Computed values

Formula & Symmetry & Theory & Result \\
\hline
Hf₂CuGa₃ & Cm, monoclinic & r²SCAN+rVV10 & unit cell volume (12 atoms) 194.3 Å³ \\
TaWCN & P3m1, trigonal & PET-OMAD-S (machine-learned potential) & cell volume V (Z = 1) 42.30 Å³ \\
InGa₃N₄ & P3m1, trigonal & PBEsol & cell volume V 98.84 Å³; number of atoms in the cell 8; volume per atom 12.35 Å³ \\
ScSbSe₂Te & R3m, rhombohedral & PBE+D3(BJ) & volume of the conventional unit cell (hexagonal axes, Z = 6) 790.3 Å³; volume per atom 26.34 Å³ \\
NbPtS₃Se & P3m1, trigonal & r²SCAN+rVV10 & unit cell volume 120.2 Å³; number of atoms in the cell 6; volume per atom 20.04 Å³ \\
YScAsTe & R3m, rhombohedral & PBEsol & volume of the conventional unit cell (hexagonal axes, 12 atoms) 288.0 Å³ \\
Na2ZnSiS4 & Pc & HSEsol & cell volume V 353.1 Å³; number of atoms in the cell 16 \\
Zr₂Ni₂InSb & I4̄2d, tetragonal & PET-OMat-S (machine-learned potential) & unit cell volume (24 atoms) 462.2 Å³; volume per atom 19.26 Å³ \\
YScSb & P4/nmm, tetragonal & r2SCAN & unit cell volume 154.2 Å³; number of formula units Z 2 \\
Ga2InN3 & R3 & PET-MAD-S 1.6 (machine-learned potential) & unit cell volume (hexagonal axes) 457.2 Å³; number of formula units Z 6; volume per atom 12.70 Å³ \\
Cu₂Al₂STe₃ & C2, monoclinic & LDA & cell volume V 382.8 Å³; number of formula units Z 2 \\
Cd2Sb2Se3S2 & P63mc & r²SCAN+rVV10 & cell volume (Z = 2) 474.3 Å³; volume per atom 26.35 Å³ \\